Simulation summary

1. film of orthorhombic iron carbide (010) on monoclinic lanthanum disilicate (001): r2SCAN+rVV10 (remark: this method failed a lab check: work of separation) work of separation W_sep 1.44 J/m^2
2. film of rhombohedral bismuth triiodide (0001) on hexagonal magnesium telluride (101̄0): r2SCAN+rVV10 work of separation W_sep 0.21 J/m^2, minimum interfacial distance 3.17 Å, interface dipole barrier -0.94 eV